Calculated properties

Task: estimate the GGA-PBEsol result for CuAlTe2 [I-42d].
Answer: unit cell volume 429.8 Å³ and number of atoms in the cell 16

Task: estimate the r²SCAN+rVV10 result for RbAgGeF6 [P312, No. 149].
Answer: unit cell volume 158.3 Å³, number of formula units Z 1 and volume per atom 17.59 Å³

Task: estimate the GGA-PBE result for dolomite-type CdMgC2O6.
Answer: cell volume V (hexagonal axes) 322.2 Å³, number of formula units Z 3 and volume per atom 10.74 Å³

Q: What does GGA-PBEsol give for AuLaO2 [R-3m, No. 166]?
A: The unit-cell volume (hexagonal axes, 12 atoms) is 227.0 Å³ and the volume per atom is 18.92 Å³.